First-principles data

crystal	space group	theory	result
Ti3HfO5	P-1	r²SCAN+U	cell volume (Z = 2) 208.6 Å³
GaNi2S3	Cc	DFT-r2SCAN	volume of the conventional unit cell (Z = 4) 406.5 Å³
Cd6SnS3Te4	Imm2	DFT-PBEsol	cell volume V 706.2 Å³; number of formula units Z 2; volume per atom 25.22 Å³
GeSiC2	R3m	SCAN	unit-cell volume (hexagonal axes) 139.3 Å³; number of atoms in the cell 12
β-cesium lead bromide	-	DFT-PBEsol	unit cell volume (Z = 2) 392.6 Å³; volume per atom 39.26 Å³
HgTi5B8	R-3m	DFT-r2SCAN	unit cell volume (hexagonal axes) 419.2 Å³; number of atoms in the cell 42
YCsS2O8	P-3m1	r²SCAN+D3(BJ)-ATM	cell volume (12 atoms) 218.3 Å³
ZnBa2Si2O7	C2/c	r²SCAN+rVV10	unit-cell volume 704.6 Å³; number of formula units Z 4; volume per atom 14.68 Å³
Al5Ni2	I4/mmm	DFT-PBEsol	unit cell volume (14 atoms) 191.6 Å³; volume per atom 13.69 Å³
CaBa5	Amm2	DFT-r2SCAN	unit cell volume 736.3 Å³; number of formula units Z 2; volume per atom 61.36 Å³
Ge5STe4	Cm	PET-MAD-S 1.6 (machine-learned potential)	volume of the conventional unit cell 533.9 Å³; number of formula units Z 2
PtAgPb	Imma	PET-OMat-S (machine-learned potential)	volume of the unit cell 248.7 Å³; number of formula units Z 4
MgCa2SiTe	P4/nmm	DFT-HSE06	conventional cell volume 270.9 Å³; number of formula units Z 2; volume per atom 27.09 Å³
MgO (magnesium oxide)	I4/m	r²SCAN+D3(BJ)	cell volume 222.5 Å³; number of atoms in the cell 16; volume per atom 13.90 Å³
K2RbGd3S6	C2/m	DFT-PBEsol	conventional cell volume (24 atoms) 626.8 Å³
TaAgSe2S	Cmc21	DFT-r2SCAN	unit cell volume (Z = 4) 410.5 Å³; volume per atom 20.52 Å³
Zn2TeO3Cl2	P21/m	r²SCAN+rVV10	unit cell volume (Z = 2) 269.1 Å³; volume per atom 16.82 Å³
Ta7AgS14	P63/m	DFT-r2SCAN	volume of the unit cell 903.8 Å³; number of formula units Z 2; volume per atom 20.54 Å³
quartz-type germanium dioxide	-	SevenNet-l3i5 (machine-learned potential)	unit cell volume 129.7 Å³; number of formula units Z 3
Al2Ga2N3As	Cm	DFT (LDA)	volume of the conventional unit cell (16 atoms) 211.2 Å³
CdAg2GeSeSTe2	Cm	DFT-r2SCAN	unit cell volume (16 atoms) 452.4 Å³
PbGa2MgN4	I-42m	DFT (LDA)	unit cell volume (Z = 2) 203.8 Å³
HfAu	P4/nmm	DFT-r2SCAN	unit cell volume 77.12 Å³; number of atoms in the cell 4
AlIn2PAs2	P-3m1	DFT-r2SCAN	volume of the unit cell (6 atoms) 123.9 Å³
ZnCu2Zr2	P4/mbm	DFT-r2SCAN	volume of the conventional unit cell (10 atoms) 169.0 Å³
TlO3Cl	R3m	DFT-r2SCAN	unit cell volume (hexagonal axes, 15 atoms) 256.7 Å³
BiAgO2	R-3m	SevenNet-l3i5 (machine-learned potential)	unit cell volume (hexagonal axes) 227.4 Å³; number of atoms in the cell 12; volume per atom 18.95 Å³
tetragonal SrTiO3	I4/mcm	PBEsol+U	volume of the unit cell 240.6 Å³; number of formula units Z 4
CuRb5Sb2	R-3m	DFT-r2SCAN	unit-cell volume (hexagonal axes) 960.3 Å³; number of formula units Z 3
Ti5Fe7Sb4	P-43m	DFT-r2SCAN	unit-cell volume 231.2 Å³; number of formula units Z 1; volume per atom 14.45 Å³
LiScO2 (lithium scandate)	R-3m	SCAN	cell volume V (hexagonal axes, Z = 3) 121.6 Å³
NiYLiSi	F-43m	MACE-MPA-0 (machine-learned potential)	unit cell volume (Z = 4) 245.1 Å³